First-principles data

Ca6PdSb2 (space group P-62m), Bi substituting for Sb, 1 in 6 by rMS-RPBEl (remark: doubtful: it includes the strain energy of another functional's geometry) => substitution energy 0.32 eV
tetragonal platinum silver sulfide Pt2AgS4 (space group I4_1/amd, No. 141), Te_S defect, 1 in 16 by rev-vdW-DF2 (remark: doubtful: it includes the strain energy of another functional's geometry) => substitution energy 0.41 eV
TiSe2O6 (space group R3), V substituting for Ti, 1 in 4 by r2SCAN+D3(BJ) => substitution energy 2.75 eV
cubic V3W5 intermetallic (space group Im-3m, No. 229), Zr_W defect (next to 8 W), 1 in 20 by HSE06 hybrid DFT => substitution energy 1.94 eV
Cr3Si-type Nb3Pt, Hf_Nb defect, 1 in 24 by PET-OMat-S (machine-learned potential) => substitution energy -0.17 eV
triclinic yttrium bismuth oxide Y3BiO3 (space group P-1, No. 2), S_O defect (site 3 of 3), 1 in 12 by GGA-PBEsol => substitution energy 2.75 eV
alpha-B (space group R-3m), Li substituting for B (6-fold site), 1 in 48 by rSCAN (remark: doubtful: it includes the strain energy of another functional's geometry) => substitution energy 4.00 eV
orthorhombic ordered Cd0.25Hg0.75Te (space group Pmn2_1, No. 31), I_Te defect (site 2 of 3), 1 in 16 by r2SCAN meta-GGA => substitution energy 0.24 eV
Mg2AgGa8 (space group Cmmm), Al substituting for Ga (site 3 of 3), 1 in 24 by SevenNet-0 (machine-learned potential) => substitution energy 0.03 eV
hexagonal La3TiBi5 intermetallic (space group P6_3/mcm, No. 193), Sc_La defect, 1 in 12 by DFT-LDA (remark: doubtful: it includes the strain energy of another functional's geometry) => substitution energy 1.24 eV
tetragonal Ag6GeSO8 (space group I4_1/amd, No. 141), Mg_Ag defect (4-fold site), 1 in 12 by HSE06 hybrid DFT (remark: doubtful: it includes the strain energy of another functional's geometry) => substitution energy -3.91 eV
1T-zirconium ditelluride, Au_Zr defect, 1 in 9 by MACE-MPA-0 (machine-learned potential) (remark: doubtful: it includes the strain energy of another functional's geometry) => substitution energy 3.40 eV
magnesium metasilicate ilmenite, H_O defect, 1 in 42 by SevenNet-0 (machine-learned potential) => substitution energy 4.96 eV
cubic Rh3Sn intermetallic (space group Pm-3m, No. 221), In_Sn defect, 1 in 8 by r2SCAN+SOC => substitution energy 0.31 eV
hexagonal ruthenium boride Ru2B3 (space group P6_3/mmc, No. 194), O_B defect (6-fold site), 1 in 24 by r2SCAN meta-GGA => substitution energy 2.19 eV
Na3N (space group Pm-3m), O substituting for N, 1 in 8 by MACE-MPA-0 (machine-learned potential) => substitution energy -4.30 eV
rhombohedral chromium silicon telluride (space group R-3, No. 148), Ge_Si defect, 1 in 6 by SCAN (remark: doubtful: it includes the strain energy of another functional's geometry) => substitution energy 0.13 eV
orthorhombic tantalum tungsten nitride TaW3N4 (space group Pmm2, No. 25), Sb_W defect (site 2 of 3), 1 in 12 by MACE-MPA-0 (machine-learned potential) => substitution energy 4.78 eV
rhombohedral Ge7S2Se4Te (space group R3m, No. 160), As_Te defect, 1 in 4 by HSE06 hybrid DFT => substitution energy 0.34 eV
tetragonal lanthanum palladium gold germanide La2PdAu3Ge4 (space group P-4m2, No. 115), Al_Ge defect (site 2 of 3), 1 in 16 by HSE06 hybrid DFT => substitution energy -0.74 eV
monoclinic Nb5Bi intermetallic (space group C2/m, No. 12), Sn_Bi defect, 1 in 4 by GGA-PBEsol => substitution energy -0.92 eV
tetragonal VCo2Ga3 intermetallic (space group P4/mmm, No. 123), Si_Ga defect (13-fold site), 1 in 12 by r2SCAN meta-GGA => substitution energy -0.58 eV
rhombohedral SrB2PtO6 (space group R-3, No. 148), Co_B defect, 1 in 8 by WC (remark: doubtful: it includes the strain energy of another functional's geometry) => substitution energy 5.03 eV
Fr2PtCl6 (space group Fm-3m), I substituting for Cl, 1 in 24 by r2SCAN meta-GGA => substitution energy 0.67 eV
D022 tantalum trialuminide, bismuth replacing aluminum (site 1 of 2), on 1 of 27 sublattice sites by BEEF-vdW => substitution energy 3.73 eV
tetragonal HfZr2Pd intermetallic (space group P4/mmm, No. 123), Cu_Pd defect, 1 in 8 by r2SCAN+rVV10 => substitution energy 1.10 eV
tetragonal Sr2MnS2F2 (space group P-4m2, No. 115), Cr_Mn defect, 1 in 4 by HSE06 hybrid DFT (remark: doubtful: it includes the strain energy of another functional's geometry) => substitution energy 1.05 eV
tetragonal Ta2Ru3Co3 intermetallic (space group P-4m2, No. 115), Fe_Co defect (next to 4 Co, 4 Ru and 4 Ta), 1 in 12 by GGA-PBEsol => substitution energy 0.23 eV
BaIn4Ga3 (space group P4/mmm), Rb substituting for Ba, 1 in 4 by r2SCAN+SOC => substitution energy 1.32 eV
Ca4MgAg5 (space group P4/mmm), Sn substituting for Mg, 1 in 4 by DFT-LDA (remark: doubtful: it includes the strain energy of another functional's geometry) => substitution energy 0.24 eV
monoclinic NbMo3S3Se5 (space group Cm, No. 8), Br_Se defect (site 3 of 5), 1 in 10 by mBEEF (remark: doubtful: it includes the strain energy of another functional's geometry) => substitution energy 0.96 eV
monoclinic potassium sodium gold antimonide K3NaAu2Sb2 (space group Pm, No. 6), Cd_Au defect, 1 in 8 by SevenNet-0+D3(BJ) (machine-learned potential) => substitution energy 0.22 eV